{"compound": "PtPd2Ni6", "space_group": "C2/m", "method": "DFT-r2SCAN", "remark": "another spin order may be lower", "total spin moment per formula unit [μB]": 5.99}
{"compound": "LaCo2GeN", "space_group": "#63", "method": "DFT-HSE06", "remark": "doubtful: the cell isn't fully relaxed; other calculations of this phase find no net moment", "total magnetic moment [μB per formula unit]": 4.13}
{"compound": "Ba3Sc4O9", "space_group": "#166", "method": "DFT-r2SCAN", "magnetic moment [μB/formula unit]": 0.00}
{"compound": "CeNiAl2", "space_group": "#63", "method": "DFT (LDA)", "total spin moment per formula unit [μB]": 0.49}